## Fe3Ni4Pt4 in Immm
DFT (r2SCAN) results
states at Fermi level with spin-orbit coupling: 0.75 per eV per atom
cohesive energy with spin-orbit coupling: 5.00 eV/atom

## Ca4AuIn in C2/c
DFT (r2SCAN) results
states at Fermi level with spin-orbit coupling: 0.69 per eV per atom